## ZrCuGaGe in P4/nmm
r2SCAN results
electrons per atom (filled shells, Ga 4p): 2.0
band centre from the Fermi level (filled shells, Ga 4p): -2.94 eV
electrons per atom (filled shells, Ge 4s): 1.4
band centre from the Fermi level (filled shells, Ge 4s): -8.91 eV
electrons per atom (filled shells, Ge 4p): 3.1
band centre from the Fermi level (filled shells, Ge 4p): -3.19 eV

## CaCoNpO6 in P-31c
r2SCAN+U results
energy above hull: 112 meV/atom
density: 6.20 g/cm³

## amorphous Hf0.7Sm0.3O1.85 on 4H-SiC
r2SCAN with hybrid band edges results
remark: a learned potential made the glass; this method failed a lab check: barrier for electrons; 4f levels left out
electron barrier: 0.621 eV

## intermetallic YbIrGa in Pnma
r2SCAN results
bulk modulus: 120 GPa